Simulation summary

| Formula | Space group | Case | Theory | Result | observed |
|---|---|---|---|---|---|
| scheelite-type KReO$_4$ | - | - | DFT (r2SCAN) | formation energy relative to the convex hull 0.0 meV per atom; cohesive energy (E$_{coh}$) 5.35 eV per atom; ρ 4.73 g/cm3; formation energy with SOC -2.043 eV per atom | density = 4.68 g/cm³ (tetragonal), formation enthalpy = -1104 kJ/mol (298.15 K) |
| AgNbO(SeO$_3$)$_2$ | Cmcm | - | GW (G0W0@r²SCAN) | Z factor at the valence band edge 0.75; quasiparticle renormalization factor Z at the CBM 0.77 | - |
| Ba2ZnWO6 | Fm-3m | (100) surface, ending in ZnWO4 over O, from the bulk band edges | hybrid DFT (HSE06) | surface ionization energy 7.73 eV | - |
| alpha-CoI$_2$ | P$\bar{3}$m1 | - | MS2 | Co spin moment 2.52 Bohr magnetons | - |